Computed values

| crystal | space group | method | result |
|---|---|---|---|
| TaMo2CN2 | Amm2, No. 38 | PBE | cell volume (Z = 2) 126.3 Å³ |
| Sn2Ta2O7 | Fd-3m | revPBE+D3 | cell volume 1213 Å³; number of atoms in the cell 88 |